According to PET-OMat-S (machine-learned potential), TaTiN (P4/nmm) has a cell volume V of 77.33 Å³ and a number of formula units Z of 2.